Computed values

Task: estimate the r²SCAN+rVV10 result for P63/mmc Be(0001) on Pmc21 AlGaN2(010) [wurtzite (10-10)].
Answer: shortest distance across 1.66 Å and interface dipole 0.93 eV

Q: What does r²SCAN+rVV10 give for the MgRh2O4(100)/BiOF(001) interface?
A: The shortest distance across is 1.89 Å.

Task: estimate the r²SCAN+rVV10 result for the LaBi(100)/Ba2ZnN2(001) interface.
Answer: shortest distance across 2.22 Å and interface dipole 2.19 eV

Q: What does r²SCAN+rVV10 give for the In(110)/Ag2O(100) interface?
A: The shortest distance across is 2.10 Å and the interface dipole is -0.186 eV.

Q: What does r²SCAN+rVV10 give for P63/mmc Hf(10-11) on Fd-3m MgAl2O4(110)?
A: The shortest distance across is 2.16 Å and the interface dipole is 0.71 eV.

Q: What does r²SCAN+rVV10 give for the SmRh(110)/GaTe(20-1) interface?
A: The shortest distance across is 2.59 Å and the interface dipole is -0.91 eV.

Task: estimate the r²SCAN+rVV10 result for Imm2 Cu2GeTe3(010) on F-43m AlSb(100), fit 2.
Answer: shortest distance across 2.58 Å and interface dipole -0.203 eV

Task: estimate the r²SCAN+rVV10 result for the W2C(010)/BeSiN2(010) interface.
Answer: shortest distance across 1.86 Å and interface dipole 0.57 eV

Task: estimate the r²SCAN+rVV10 result for the hexagonal NbN(10-11)/Sr2NI(10-14) interface.
Answer: shortest distance across 2.03 Å and interface dipole 1.84 eV

Q: What does r²SCAN+rVV10 give for the Ru2B3(10-12)/Bi2O3(010) interface?
A: The shortest distance across is 1.36 Å and the interface dipole is 1.20 eV.

Task: estimate the r²SCAN+rVV10 result for Pm-3m ScPt3(100) on P63mc BeO(10-10).
Answer: shortest distance across 2.15 Å and interface dipole 0.62 eV

Task: estimate the r²SCAN+rVV10 result for Fm-3m LaSe(100) on P-3m1 SrMg2N2(10-11), fit 2.
Answer: shortest distance across 2.37 Å and interface dipole 0.632 eV

Q: What does r²SCAN+rVV10 give for the CoSi(110)/CsAu(110) interface?
A: The shortest distance across is 2.46 Å and the interface dipole is 2.07 eV.

Q: What does r²SCAN+rVV10 give for the TiAlN2(001) [rock salt (100)]/Pb2ZrTiO6(110) [perovskite (100)] interface?
A: The shortest distance across is 2.00 Å and the interface dipole is -1.40 eV.

Task: estimate the r²SCAN+rVV10 result for the TaN(10-11) [P-62m]/t-ZrO2(100) interface.
Answer: shortest distance across 2.03 Å and interface dipole 1.33 eV

Task: estimate the r²SCAN+rVV10 result for the trigonal SiO2(01-11)/TiO2(100) [P42/mnm] interface.
Answer: shortest distance across 1.65 Å

Q: What does r²SCAN+rVV10 give for the Ru5Si3(110)/MgI2(0001) interface?
A: The shortest distance across is 2.74 Å and the interface dipole is 1.24 eV.

Task: estimate the r²SCAN+rVV10 result for the Sn(110)/MgO2H2(0001) interface.
Answer: shortest distance across 2.78 Å and interface dipole 0.417 eV

Task: estimate the r²SCAN+rVV10 result for the NiB(110)/CaMoO4(001) interface.
Answer: shortest distance across 1.95 Å and interface dipole 0.39 eV

Task: estimate the r²SCAN+rVV10 result for P63/mmc Dy(10-10) on P4/mbm KAlF4(001).
Answer: shortest distance across 2.11 Å and interface dipole 3.30 eV

Task: estimate the r²SCAN+rVV10 result for the TmTl(100)/In4Se3(100) interface.
Answer: shortest distance across 2.73 Å and interface dipole -1.50 eV

Q: What does r²SCAN+rVV10 give for the Lu2WO6(100)/ZnGeP2(100) interface?
A: The shortest distance across is 1.64 Å.

Task: estimate the r²SCAN+rVV10 result for the In(110)/Ca3Ti2O7(100) interface.
Answer: shortest distance across 2.30 Å and interface dipole 2.14 eV

Task: estimate the r²SCAN+rVV10 result for the Pa(110)/PbSe(111) interface.
Answer: shortest distance across 2.81 Å

Q: What does r²SCAN+rVV10 give for the TiN(100)/Rb2PtC2(10-10) interface?
A: The shortest distance across is 3.04 Å and the interface dipole is 1.08 eV.

Task: estimate the r²SCAN+rVV10 result for the Ta2GaC(0001)/Ni3Sn4(100) interface.
Answer: shortest distance across 2.41 Å

Task: estimate the r²SCAN+rVV10 result for Pm-3m Ba3SnO(110) on Fddd Sc2Se3(001).
Answer: shortest distance across 1.91 Å and interface dipole -2.68 eV

Q: What does r²SCAN+rVV10 give for the TiSi2(111) [Fddd]/Ca4Bi2O(001) interface?
A: The shortest distance across is 2.76 Å and the interface dipole is 1.01 eV.

Q: What does r²SCAN+rVV10 give for the Pt2Si(112)/rhombohedral BaTiO3(11-20) interface?
A: The shortest distance across is 1.71 Å and the interface dipole is 1.80 eV.

Q: What does r²SCAN+rVV10 give for the Mo3B2(201)/Y3Al5O12(110) interface?
A: The shortest distance across is 1.85 Å.

Q: What does r²SCAN+rVV10 give for the Re(10-10)/Er2O2Se(01-11) interface, fit 3?
A: The shortest distance across is 2.06 Å and the interface dipole is 1.21 eV.

Task: estimate the r²SCAN+rVV10 result for the Ta2Ni(101)/cubic HfO2(110) interface.
Answer: shortest distance across 2.07 Å and interface dipole 1.83 eV